[r²SCAN+rVV10] Cl₁₈Cs₂Ta₆Tl [R3̄, no. 148]: avg. Bader vol. (Cs) = 36.2 Å^3, avg. Bader vol. (Tl) = 31.2 Å^3, avg. Bader vol. (Ta) = 13.7 Å^3, avg. Bader vol. (Cl) = 28.4 Å^3
[r2SCAN] Ag₃Ga₄InSr₂ [P4̄m2, no. 115]: avg. Bader vol. (Sr) = 19.8 Å^3, avg. Bader vol. (Ag) = 24.6 Å^3, avg. Bader vol. (In) = 24.7 Å^3, avg. Bader vol. (Ga) = 21.4 Å^3
[r2SCAN] NbSnY [P4/nmm, no. 129]: avg. Bader vol. (Y) = 17.8 Å^3, avg. Bader vol. (Nb) = 20.1 Å^3, avg. Bader vol. (Sn) = 34.1 Å^3
[r2SCAN] SnGe7 [P-43m]: avg. Bader vol. (Sn) = 27.6 Å^3, avg. Bader vol. (Ge) = 23.9 Å^3
[r²SCAN+U] Ac₂CaNpO₆ [P2₁/c, no. 14]: avg. Bader vol. (Ca) = 11.5 Å^3, avg. Bader vol. (Ac) = 22.3 Å^3, avg. Bader vol. (Np) = 16.1 Å^3, avg. Bader vol. (O) = 15.4 Å^3
[r²SCAN+rVV10] C₁₅H₁₄N₂O₄ [C2/c, no. 15]: avg. Bader vol. (C) = 9.0 Å^3, avg. Bader vol. (H) = 6.1 Å^3, avg. Bader vol. (O) = 15.9 Å^3, avg. Bader vol. (N) = 15.5 Å^3
[r²SCAN+U] AgO₆PuSr₂ [C2/m, no. 12]: avg. Bader vol. (Ag) = 16.9 Å^3, avg. Bader vol. (Sr) = 17.4 Å^3, avg. Bader vol. (Pu) = 12.9 Å^3, avg. Bader vol. (O) = 14.3 Å^3
[r²SCAN+rVV10] Bi₂La₄SbSe [P2/m, no. 10]: avg. Bader vol. (La) = 24.7 Å^3, avg. Bader vol. (Bi) = 45.7 Å^3, avg. Bader vol. (Sb) = 44.1 Å^3, avg. Bader vol. (Se) = 36.9 Å^3